Simulation summary

| formula | symmetry | case | method | remark | result |
|---|---|---|---|---|---|
| yttrium(III) carbonate (Y2(CO3)3) | I213 | Co_Y center, in the growth limit that most favours this defect | r²SCAN with HSE06 band edges | further charges may be stable | formation energy with Fermi level at valence band top (charge 0) 1.61 eV; formation energy with Fermi level at valence band top (charge -1) 4.33 eV |
| CuPt-ordered In2AsSb | - | - | r2SCAN | - | shear modulus (Hill average) 24.66 GPa; Young's modulus (Hill average) 63.27 GPa; elastic constant C11 85.11 GPa; elastic constant C12 31.41 GPa; elastic constant C13 27.34 GPa; elastic constant C33 95.06 GPa |
| MnNi2Al3 | P4/mmm | - | r2SCAN | metallic, and in good metals electrons carry most of the heat | bulk over shear modulus 1.67; longitudinal sound speed 6.47 km/s; transverse sound speed 3.73 km/s; mean sound speed 4.14 km/s; Debye temperature 533 K; minimum lattice thermal conductivity 1.4 W/(m K) |
| AuGeSb | F-43m | uniaxially strained by +3% along [110] | rev-vdW-DF2 | - | reflectance at 589 nm 67.38 %; refractive index at 589 nm 2.758; extinction coefficient at 589 nm 4.439; refractive index at 193 nm 0.725; extinction coefficient at 193 nm 2.215 |